Simulation summary

At the r²SCAN level, the La-Sc-Mg compound La₅ScMg₂ [No. 139] shows a Drude plasma energy ħΩ_p of 2.55 eV, a v_F,rms of 2.67 ×10⁵ m/s, a product of resistivity and mean free path of 22.7 ×10⁻¹⁶ Ω m², a lowest Drude plasma frequency of 2.32 eV, a largest principal plasma frequency of 2.65 eV and a resistivity scaling figure of merit ρλ for the best axis of 21.8 ×10⁻¹⁶ Ω m².
According to r²SCAN+U, Mg₂FeO₄ (magnesium iron oxide) [No. 227] has a Drude plasma energy ħΩ_p of 1.81 eV, a v_F,rms of 1.41 ×10⁵ m/s, a product of resistivity and mean free path of 24.6 ×10⁻¹⁶ Ω m² and a current spin polarization of 100 %.
At the r²SCAN level, the Mo-Fe-Pt compound MoFe₃Pt₄ [No. 51] shows a Drude plasma energy ħΩ_p of 3.29 eV, a v_F,rms of 3.54 ×10⁵ m/s, a product of resistivity and mean free path of 18.2 ×10⁻¹⁶ Ω m², a lowest Drude plasma frequency of 2.78 eV, a largest principal plasma frequency of 3.55 eV and a resistivity scaling figure of merit ρλ for the best axis of 15.3 ×10⁻¹⁶ Ω m².
According to r²SCAN, Fe3Pt5 [Ibam] has a Drude plasma energy ħΩ_p of 3.94 eV, a v_F,rms of 4.01 ×10⁵ m/s, a product of resistivity and mean free path of 16.6 ×10⁻¹⁶ Ω m², a lowest Drude plasma frequency of 3.80 eV, a largest principal plasma frequency of 4.01 eV and a resistivity scaling figure of merit ρλ for the best axis of 14.0 ×10⁻¹⁶ Ω m².
According to r²SCAN, Hf₂Zr₂N₃ (hafnium zirconium nitride) [No. 12] has a Drude plasma energy ħΩ_p of 4.07 eV, a v_F,rms of 5.03 ×10⁵ m/s, a product of resistivity and mean free path of 15.8 ×10⁻¹⁶ Ω m², a lowest Drude plasma frequency of 3.63 eV, a largest principal plasma frequency of 4.62 eV and a resistivity scaling figure of merit ρλ for the best axis of 12.4 ×10⁻¹⁶ Ω m².
At the r²SCAN level, Dy₃Co₂Ge₄ (dysprosium cobalt germanide) [No. 12] shows a Drude plasma energy ħΩ_p of 2.19 eV, a v_F,rms of 2.75 ×10⁵ m/s, a product of resistivity and mean free path of 30.8 ×10⁻¹⁶ Ω m², a lowest Drude plasma frequency of 1.70 eV, a largest principal plasma frequency of 2.55 eV and a resistivity scaling figure of merit ρλ for the best axis of 23.9 ×10⁻¹⁶ Ω m².
According to r²SCAN, MnFe3 [Pm-3n] has a Drude plasma energy ħΩ_p of 2.89 eV, a v_F,rms of 3.38 ×10⁵ m/s, a product of resistivity and mean free path of 21.9 ×10⁻¹⁶ Ω m² and a current spin polarization of 31 %.
According to r²SCAN, the Mn-Ru-Al compound MnRu₅Al₆ [No. 71] has a Drude plasma energy ħΩ_p of 3.21 eV, a v_F,rms of 4.38 ×10⁵ m/s, a product of resistivity and mean free path of 22.3 ×10⁻¹⁶ Ω m², a lowest Drude plasma frequency of 3.06 eV, a largest principal plasma frequency of 3.33 eV and a resistivity scaling figure of merit ρλ for the best axis of 20.5 ×10⁻¹⁶ Ω m².